| Formula | Symmetry | Theory | Cs 5p orbital occupancy per atom | Mean energy of the filled cesium 5p states measured from the valence band edge [eV] | K 3p orbital occupancy per atom | Mean energy of the filled potassium 3p states measured from the valence band edge [eV] | Tl 6s orbital occupancy per atom | Mean energy of the filled thallium 6s states measured from the valence band edge [eV] |
|---|---|---|---|---|---|---|---|---|
| monoclinic CsK2Tl3I6 | C2/m | r2SCAN+rVV10 | 6.0 | -7.40 | 6.0 | -12.92 | 2.0 | -3.76 |